Task: estimate the r2SCAN+rVV10 result for the tetragonal ZnGeP2(110)/cubic GaP(110) interface (remark: not checked against measurements).
Answer: valence offset (film less substrate) 0.13 eV and conduction offset (film less substrate) -0.24 eV

Q: What does r2SCAN+rVV10 with HSE06 band edges give for the monoclinic Bi2O3(010)/trigonal BaZnO2(10-10) interface?
A: The valence offset (film less substrate) is 0.372 eV and the conduction offset (film less substrate) is -0.548 eV.

Task: estimate the r2SCAN+rVV10 with HSE06 band edges result for Pa-3 RuS2(100) on F-43m InP(100).
Answer: valence offset (film less substrate) -0.621 eV and conduction offset (film less substrate) -0.254 eV

Q: What does r2SCAN+rVV10 with HSE06 band edges give for the B3 BeTe(100)/K2NiF4-type Ba2ZrS4(001) interface?
A: The valence offset (film less substrate) is 1.89 eV and the conduction offset (film less substrate) is 2.91 eV.

Q: What does r2SCAN+rVV10 with HSE06 band edges give for the InSe(0001) [P63/mmc]/trigonal SnS2(0001) interface?
A: The valence offset (film less substrate) is 1.58 eV and the conduction offset (film less substrate) is 0.42 eV.

Task: estimate the r2SCAN+rVV10 with HSE06 band edges result for the emplectite BiCuS2(100)/trigonal AgScSe2(10-14) interface, lattice match 2.
Answer: valence offset (film less substrate) -0.331 eV and conduction offset (film less substrate) -0.480 eV

Task: estimate the r2SCAN+rVV10 with HSE06 band edges result for the trigonal SrMg2Sb2(10-11)/orthorhombic BaZnF4(110) interface.
Answer: valence offset (film less substrate) 4.88 eV and conduction offset (film less substrate) -0.996 eV

Q: What does r2SCAN+rVV10 with HSE06 band edges give for the cubic SiGe(110)/tetragonal AlInP2(100) [zincblende (110)] interface (remark: not checked against measurements)?
A: The valence offset (film less substrate) is 1.03 eV and the conduction offset (film less substrate) is -0.15 eV.

Q: What does r2SCAN+rVV10 with HSE06 band edges give for Pnma CaMnO3(010) on Pna21 ZnGeN2(010)?
A: The valence offset (film less substrate) is -0.511 eV and the conduction offset (film less substrate) is -1.87 eV.

Task: estimate the r2SCAN+rVV10 with HSE06 band edges result for F-43m BN(110) on F-43m ScNiBi(110).
Answer: valence offset (film less substrate) -2.92 eV and conduction offset (film less substrate) 2.66 eV

Task: estimate the r2SCAN+rVV10 with HSE06 band edges result for the trigonal MgBr2(0001)/chalcopyrite AgGaTe2(101) interface.
Answer: valence offset (film less substrate) -2.77 eV and conduction offset (film less substrate) 1.63 eV

Task: estimate the r2SCAN+rVV10 with HSE06 band edges result for the rhombohedral MgTiO3(0001)/corundum-type Cr2O3(0001) interface.
Answer: valence offset (film less substrate) -2.29 eV and conduction offset (film less substrate) -1.57 eV